Simulation summary

monoclinic Cu2S3Si by an optimally tuned hybrid (PBE-based, with a spin-orbit correction) → calculated E_g^dir − E_g (optimally tuned hybrid) 0.00 eV
monoclinic Y(NO3)3 (yttrium nitrate) (space group P21/c, no. 14) by an optimally tuned hybrid (PBE-based, with a spin-orbit correction) → calculated E_g^dir − E_g (optimally tuned hybrid) 0.00 eV
monoclinic GeO6Ta2 (space group Cc, no. 9) by an optimally tuned hybrid (PBE-based, with a spin-orbit correction) → calculated E_g^dir − E_g (optimally tuned hybrid) 0.01 eV